Calculated properties

Calculations on TcFe2CoO6 in R3 with r2SCAN+U yield a crystal density of 5.81 g cm⁻³.
Calculations on Th2RbSe6 in Immm with HSEsol yield a crystal density of 6.52 g cm⁻³ and a signed distance to the hull of all other phases (positive above) of -28 meV atom⁻¹.